* Pd$_{4}$Zr$_{3}$Ge$_{2}$Si$_{2}$ [C2/m], Ga substituting for Si, 1 in 6: DFT (PBEsol) D(E) averaged from about 0.4 eV below to about 0.4 eV above E$_{F}$ 0.390 states/eV per atom
* Mg30ZnVO32 [P4/mmm]: r2SCAN+U zinc 3d occupation number per atom 9.9, zinc 3d band centre (filled states only, valence band top at zero) -6.98 eV, vanadium 3d occupation number per atom 3.6, vanadium 3d band centre (filled states only, valence band top at zero) -1.07 eV, oxygen 2p occupation number per atom 5.5, oxygen 2p band centre (filled states only, valence band top at zero) -4.85 eV
* CaPdB$_{2}$O$_{6}$ [R$\bar{3}$], at 600 K: DFT (r2SCAN) κ$_{L}$,a 8.3 W/m-K, κ$_{L}$ along b 8.3 W/m-K, LTC along the c-axis 3.9 W/m-K
* TiCoSb (titanium cobalt antimonide) [Pnma], H in an interstitial position: DFT (r2SCAN) binding energy for single-H insertion -0.61 eV, partial atomic volume of a single added H atom 2.3 Å^3, total magnetic moment of the cell with one extra H atom relative to the pristine cell 0.25 μB
* Rh3Pt [P4/mmm], (110) surface, 5.7 Å film: DFT (r2SCAN) (remark: doubtful) D(E) averaged from about 0.2 eV below to about 0.2 eV above E$_{F}$ 1.410 states/eV per atom
* Mg$_{2}$Si (magnesium silicide) [Fm$\bar{3}$m], +2.4% uniaxial strain along [001]: WC strain-induced change in total energy 4.087 meV per atom, uniaxial normal stress (compression negative) 2.582 GPa
* calcium titanium iridium oxide (CaTiIrO$_{6}$) [P$\bar{3}$1c]: DFT (r2SCAN) computed minimum direct band gap 0.89 eV, computed E$_{g}$^SOC 0.73 eV
* barium tin antimonide (Ba$_{4}$SnSb$_{4}$) [P4$_{2}$/nmc], (110) face: r2SCAN+rVV10 E$_{surf}$ 0.37 J/m2
* intermetallic VPd$_{5}$Zn$_{4}$ [P4/mmm]: DFT (r2SCAN) nearest-neighbour Pd–Zn distance 2.64 angstrom, nearest-neighbour V–Pd distance 2.73 angstrom
* In$_{3}$AsTeSe$_{2}$ [Cm]: r2SCAN+rVV10 energy separation between the two highest valence bands 0.38 eV
* Sn$_{6}$SiC [P3m1], +1.5% biaxial strain in the (0001) plane, other dimensions held: PET-OMat-S (machine-learned potential) wavenumber of the lowest-lying optical phonon at the Brillouin zone centre (negative if imaginary) 19.54 cm⁻¹
* gold tin antimonide (AuSn$_{4}$Sb$_{2}$) [C2/m]: r2SCAN+rVV10 energy width ΔE of the hyperbolic window 0.00 eV, mean interband ε″ (800–2500 nm) 38
* manganese cobalt silicide (Mn$_{3}$Co$_{4}$Si) [I4/mmm]: DFT (r2SCAN) (remark: metallic, and in good metals electrons carry most of the heat) Pugh's ratio B/G 1.73, longitudinal elastic wave velocity (v$_{l}$) 6.99 km/s, transverse wave speed c$_{T}$ 3.99 km/s, Debye sound velocity v$_{D}$ 4.44 km/s, Debye temp. 591 K, minimum phonon thermal conductivity 1.7 W/m-K
* Y4As3Se [Pm-3m]: DFT (r2SCAN) total magnetic moment per atom 0.00 μB/atom
* Sr$_{6}$SbAs$_{2}$I$_{3}$ [C2/m]: r2SCAN+rVV10 E$_{hull}$ 7 meV per atom, atomisation energy per atom 3.74 eV/atom, density 4.44 g/cc, formation energy with SOC -1.652 eV/atom
* Ga$_{2}$In$_{3}$P$_{4}$Sb [Cm]: DFT (PBEsol) directional harmonic mean hole mass ⟨1/m$_{h}$*⟩⁻¹ 0.094 mₑ, largest normal-mode wavenumber at the simulation cell's Brillouin-zone center 353.0 cm⁻¹, ΔH$_{mix}$ relative to In$_{5}$P$_{4}$Sb (Cm) and Ga$_{5}$P$_{4}$Sb (Cm) 2.671 meV per atom
* (10$\bar{1}$0) intermetallic La$_{3}$Pt$_{2}$CuIn$_{3}$ surface [P$\bar{6}$2m], 20.0 Å film: HISS D(E) averaged from about 0.2 eV below to about 0.2 eV above E$_{F}$ 0.522 states/eV per atom
* C$_{9}$H$_{7}$I$_{2}$Mo [P$\bar{1}$]: r2SCAN+rVV10 stiffness coefficient c$_{45}$ -2.8 GPa, stiffness coefficient c$_{46}$ -1.5 GPa, stiffness coefficient c$_{56}$ 3.2 GPa
* intermetallic LaZn$_{12}$ [I4/mmm]: DFT (r2SCAN) imaginary dielectric function ε$_{2}$ (interband only) at 0.5 eV 71, imaginary dielectric function ε$_{2}$ (interband only) at 0.75 eV 51, imaginary dielectric function ε$_{2}$ (interband only) at 1 eV 39, imaginary dielectric function ε$_{2}$ (interband only) at 1.25 eV 36, imaginary dielectric function ε$_{2}$ (interband only) at 1.5 eV 44, imaginary dielectric function ε$_{2}$ (interband only) at 2 eV 43
* Cs2Y2MgZnSe6 [Amm2]: DFT (PBEsol) directional harmonic mean hole mass ⟨1/m$_{h}$*⟩⁻¹ 0.504 mₑ, G$_{VRH}$ 15.35 GPa, Hill-averaged Young's modulus 38.25 GPa, largest normal-mode wavenumber at the simulation cell's Brillouin-zone center 336.0 cm⁻¹, ΔH$_{mix}$ relative to CsYZnSe$_{3}$ (Cmcm) and CsYMgSe$_{3}$ (Cmcm) 0.869 meV per atom, isotropic Poisson ratio (VRH) 0.246
* Cs2TaNbO6 [Imm2]: DFT (r2SCAN) conduction-band effective mass 1.54 mₑ
* Ca6Sb2AsP [P21/c], Sb vacancy, in the growth that favours it most: r2SCAN+rVV10 with HSE06 band edges energy of formation for net charge +3 with the electron chemical potential at the VBM -0.15 eV, energy of formation for net charge +2 with the electron chemical potential at the VBM 0.21 eV, energy of formation for net charge +1 with the electron chemical potential at the VBM 1.05 eV, energy of formation for net charge 0 with the electron chemical potential at the VBM 2.49 eV, energy of formation for net charge -1 with the electron chemical potential at the VBM 4.67 eV
* ordered Zr$_{0.5}$Ti$_{0.5}$O [P321]: DFT-LDA D(E) averaged from about 0.4 eV below to about 0.4 eV above E$_{F}$ 0.245 states/eV per atom
* Cu$_{3}$GeO$_{4}$ [I$\bar{4}$2m]: r2SCAN+U imaginary dielectric function ε$_{2}$ (interband only) at 0.5 eV 11, imaginary dielectric function ε$_{2}$ (interband only) at 0.75 eV 12, imaginary dielectric function ε$_{2}$ (interband only) at 1 eV 5.6, imaginary dielectric function ε$_{2}$ (interband only) at 1.25 eV 3.3, imaginary dielectric function ε$_{2}$ (interband only) at 1.5 eV 2.1, imaginary dielectric function ε$_{2}$ (interband only) at 2 eV 1.1